Calculated properties

RbCeOSe [Pmm2] / MACE-MPA-0 (machine-learned potential) / cell volume V: 133.8 Å³ / number of formula units Z: 1
tetragonal Ba₂Fe₂OS₂F₂ [I4/mmm] / vdW-DF-C09 / volume of the conventional unit cell (Z = 2): 312.5 Å³ / volume per atom: 17.36 Å³
tetragonal RuSn₂ intermetallic [I4/mcm] / HISS / conventional cell volume: 227.7 Å³ / number of atoms in the cell: 12
rhombohedral YClAt₂ [R3m] / rev-vdW-DF2 / unit cell volume (hexagonal axes): 429.9 Å³ / number of atoms in the cell: 12
tetragonal lithium indium aluminum selenide Li₂InAlSe₄ [I4̄] / PET-OMat-S (machine-learned potential) / volume of the conventional unit cell: 405.5 Å³ / number of formula units Z: 2 / volume per atom: 25.34 Å³
trigonal cadmium mercury telluride CdHgTe₂ [P3m1] / SevenNet-l3i5 (machine-learned potential) / volume of the conventional unit cell: 147.1 Å³ / number of formula units Z: 1
monoclinic ordered Cd₀.₇₅Hg₀.₂₅Se₀.₇₅Te₀.₂₅ [Cm] / PET-MAD-S 1.6 (machine-learned potential) / unit cell volume: 489.0 Å³ / number of atoms in the cell: 16
orthorhombic Cd₄MgHgSe₄Te₂ [Pmm2] / PET-OMat-S (machine-learned potential) / unit cell volume (Z = 1): 380.1 Å³
tetragonal HfRu₄Sn₃ intermetallic [I4/mmm] / r2SCAN / cell volume V (Z = 2): 262.6 Å³
tetragonal calcium yttrium magnesium oxide CaYMg₃₀O₃₂ [P4/mmm] / r2SCAN / cell volume V (64 atoms): 625.9 Å³
(AsBr2Cl2)(BrCl2) [Cmm2] / r2SCAN+D4 / volume of the conventional unit cell (32 atoms): 1074 Å³
Pb2CuWO6 [Fm-3m] / CHGNet 0.3.0 (machine-learned potential) / unit cell volume (Z = 4): 528.5 Å³ / volume per atom: 13.21 Å³
monoclinic Pd₄In₃Sn₃ intermetallic [P2/c] / PBEsol / unit-cell volume: 403.7 Å³ / number of atoms in the cell: 20
tetragonal vanadium oxide VO₂ [I4₁/amd] / LDA / unit-cell volume: 123.4 Å³ / number of atoms in the cell: 12
rhombohedral Co₂NiAl₄ intermetallic [R3̄m] / r2SCAN / cell volume V (hexagonal axes): 266.7 Å³ / number of formula units Z: 3
tetragonal calcium indium arsenide CaInAs [P4/nmm] / PBEsol / unit cell volume (Z = 2): 157.3 Å³